DFT results

## orthorhombic KFe₃F₉ (Amm2)
r2SCAN+U results
magnetic moment per atom: 0.0 μB/atom

## BaDy2CuO5 (Pnma)
LDA results
remark: in its own antiferromagnetic order; 4f moments left out
magnetic moment per atom: 0.0 μB/atom